Calculated properties

At the MACE-MPA-0 (machine-learned potential) level, Fe₃Mn (space group P2/m) shows a unit cell volume of 45.43 Å³ and a number of atoms in the cell of 4. According to rev-vdW-DF2, rock-salt GeS (space group Fm-3m) has a unit cell volume (8 atoms) of 158.2 Å³. According to MACE-MPA-0 (machine-learned potential), HgMgSe₁₀ (space group C2/m) has a unit cell volume of 649.1 Å³ and a number of atoms in the cell of 24. At the r²SCAN+rVV10 level, Cs2AuP (space group Cmcm) shows a unit cell volume (Z = 4) of 539.2 Å³. At the PBEsol level, Ru₃Mo (space group Pmmn) shows a unit cell volume of 110.3 Å³ and a number of formula units Z of 2. According to OFR2, ZnZr₅ (space group P6̄2m) has a unit cell volume of 128.1 Å³, a number of atoms in the cell of 6 and a volume per atom of 21.35 Å³. At the revPBE+D3 level, HgCdS₂ (space group R3m) shows a unit cell volume (hexagonal axes) of 305.9 Å³, a number of formula units Z of 3 and a volume per atom of 25.49 Å³. According to r2SCAN, ZrCoRuIn (space group F-43m) has a unit cell volume of 259.0 Å³ and a number of formula units Z of 4. At the r2SCAN level, ScBa₃O (space group Pm3̄m) shows a unit cell volume of 175.2 Å³ and a number of formula units Z of 1. According to WC, wurtzite AlP (space group P63mc) has a unit cell volume of 83.09 Å³ and a number of atoms in the cell of 4. According to r2SCAN, Mo₈W₃ (space group C2/m) has a unit cell volume of 345.6 Å³, a number of atoms in the cell of 22 and a volume per atom of 15.71 Å³. According to PBEsol, InAlN2 (space group I-42d) has a unit cell volume of 203.5 Å³, a number of atoms in the cell of 16 and a volume per atom of 12.72 Å³. At the PET-OMat-S (machine-learned potential) level, AlGaP₂ (space group R3m) shows a unit cell volume (hexagonal axes) of 250.5 Å³ and a number of atoms in the cell of 12. At the PET-OMat-S (machine-learned potential) level, InTmGd (space group P6₃/mmc) shows a unit cell volume of 170.0 Å³ and a number of atoms in the cell of 6. According to r2SCAN, Ga₃YO₆ (space group Pna2₁) has a unit cell volume of 448.8 Å³ and a number of atoms in the cell of 40. According to LDA, alpha-ZrNBr has a unit cell volume (Z = 2) of 122.9 Å³.